crystal & space group & system & functional & result \\
\hline
MgLa2VO6 & R-3 & (11-20) surface, 11.1 Å film & DFT (r2SCAN) & theoretical E$_{g}$ 0.43 eV \\
Ru$_{2}$VGa & Fm-3m, cubic & - & DFT (r2SCAN) & Raman shift of the strongest line 252 1/cm \\